- amorphous Nb0.8Sc0.2O2.3 on GaN: r2SCAN with hybrid band edges (remark: a learned potential made the glass; this method failed a lab check: barrier for electrons) conduction-band offset (Nb$_{0.8}$Sc$_{0.2}$O$_{2.3}$ minus GaN) 0.882 eV
- NiSi$_{2}$/CdS(0001) stack: r2SCAN with HSE06 band edges (remark: this method failed a lab check: a barrier's change between two contacts on one III–V crystal; this method failed a lab check: a barrier's change between two nitrides or other such compounds on Si or Ge) electron barrier height 0.29 eV, hole barrier height 1.87 eV
- monoclinic MoO$_{2}$(100) on a ZnAl$_{2}$O$_{4}$(111) substrate: r2SCAN+rVV10 with HSE06 band edges (remark: this method failed a lab check: a barrier's change between two metals on one substrate) electron barrier height 4.04 eV, hole barrier height 2.00 eV
- V(110)/BaO(110): r2SCAN+rVV10 with HSE06 band edges electron barrier height -0.27 eV
- In impurity on the Ga site at the Pd(001)/GaN(0001) interface, 1.42×10¹⁴ cm⁻²: r2SCAN meta-GGA (remark: the cell has a built-in field; an idealized interface; this method failed its lab check on Si and Ge) barrier height for electrons (Φ$_{B}$,n) 1.46 eV, hole Schottky barrier height 0.89 eV
- Fm-3m LaH2(110) on P63mc ZnO(11-20): r2SCAN+rVV10 with HSE06 band edges (remark: this method failed a lab check: a barrier's change between two metals on one substrate) electron barrier height -0.50 eV, hole barrier height 3.02 eV
- BaPd(010) on a ZnSe$_{2}$(100) substrate: r2SCAN+rVV10 with HSE06 band edges (remark: this method failed a lab check: a barrier's change between two metals on one substrate) electron barrier height 1.55 eV, hole barrier height 0.11 eV
- YPb$_{3}$/Si(001) stack: r2SCAN with HSE06 band edges (remark: this method failed its lab check) electron barrier height 0.25 eV, hole barrier height 0.87 eV
- InAs channel with an a-Al$_{0.7}$Ga$_{0.3}$O$_{1.09}$N$_{0.27}$ dielectric: r2SCAN with hybrid band edges (remark: a learned potential made the glass; this method failed its lab check) conduction-band offset (Al$_{0.7}$Ga$_{0.3}$O$_{1.09}$N$_{0.27}$ minus InAs) 2.385 eV, valence-band offset (InAs minus Al$_{0.7}$Ga$_{0.3}$O$_{1.09}$N$_{0.27}$) 2.309 eV
- NbNi$_{3}$/BP(001) stack: r2SCAN with HSE06 band edges (remark: this method failed its lab check) electron barrier height 1.19 eV, hole barrier height 0.76 eV
- YMg(110) on a Bi$_{2}$In$_{4}$S$_{9}$(100) substrate: r2SCAN+rVV10 with HSE06 band edges (remark: this method failed a lab check: a barrier's change between two metals on one substrate) electron barrier height -0.101 eV, hole barrier height 2.41 eV
- amorphous Tm0.8Ti0.2O1.6 on GaN: r2SCAN with hybrid band edges (remark: a learned potential made the glass; this method failed a lab check: barrier for electrons; 4f levels left out) conduction-band offset (Tm$_{0.8}$Ti$_{0.2}$O$_{1.6}$ minus GaN) 1.391 eV